r²SCAN+U run on tetragonal SnMnGeO6 (P4_2nm) finished: electron mass (in the ab plane) = 0.55 m_e
DFT (r2SCAN) run on monoclinic RhBa2F8 (C2/m) finished: electron mass (along a) = 46 m_e
DFT (r2SCAN) run on orthorhombic PuMgCsF6 (Imma) finished: electron mass (along b) = 25 m_e
r²SCAN+U run on orthorhombic MnCs2SiO4 (Cmc2_1) finished: electron mass (along b) = 0.37 m_e, electron mass (along c) = 0.48 m_e, electron mass (along a) = 0.48 m_e
DFT (r2SCAN) run on Y2OSe2 (Ibam) finished: electron mass (along b) = 0.30 m_e, electron mass (along c) = 0.34 m_e, electron mass (along a) = 1.0 m_e
DFT (r2SCAN) run on triclinic Fe3Sr3N5 (P-1) finished: electron mass (at 14° from b) = 3.7 m_e, electron mass (at 9° from [1−1−1]) = 5.6 m_e, electron mass (at 26° from the normal to the bc plane) = 14 m_e
DFT (r2SCAN) run on orthorhombic Ga2RbCsAs2O7 (Imm2) finished: electron mass (along a) = 0.74 m_e, electron mass (along b) = 1.1 m_e, electron mass (along c) = 4.0 m_e
r²SCAN+rVV10 run on monoclinic HfHg3Se2Cl6 (P2_1/c) finished: electron mass (along b) = 0.83 m_e, electron mass (at 2° from c) = 0.91 m_e, electron mass (at 2° from the normal to the bc plane) = 1.2 m_e